With BEEF-vdW, we obtain for TaSn3S5Se3 (space group Pm) (remark: doubtful: it relaxed to a cell whose proportions differ from the given one's by over 8%) a cell volume V of 320.5 Å³ and a number of atoms in the cell of 12.
Calculations on CaNi4In (space group F-43m) with DFT-r2SCAN yield a cell volume V of 339.8 Å³ and a number of formula units Z of 4.
Calculations on GaPSeS3 (space group P21/c) with r2SCAN+rVV10 yield a cell volume V (Z = 4) of 576.7 Å³.
Calculations on NaNb2O4 (space group Pmm2) with DFT-r2SCAN yield a cell volume V of 181.0 Å³ and a number of formula units Z of 2.